Simulation summary

Compound & Space group & Functional & Result \\
\hline
In$_{4}$B$_{6}$O$_{15}$ & No. 146 & r2SCAN + spin-orbit coupling & valence-band spin splitting Δ$_{v}$ 3 meV; energy separation of the spin-split conduction bands 0.00 meV \\
Fe$_{3}$Ir$_{2}$Pd & No. 123 & r²SCAN & Pd-site V$_{zz}$ 3.97 ×10²¹ V/m²; Pd quadrupolar asymmetry parameter η$_{Q}$ 0.00; absolute value of the nuclear quadrupole coupling constant of palladium 63.3 MHz; highest nuclear quadrupole resonance frequency of palladium 19.0 MHz \\